Formula  Symmetry  Theory  Highest longitudinal-optic (LO) polar mode frequency [cm⁻¹]
CuGa<sub>3</sub>As<sub>2</sub>Te<sub>2</sub>  #115  r2SCAN and r2SCAN+rVV10  271
Cd4OS3  Pmn21  r²SCAN  433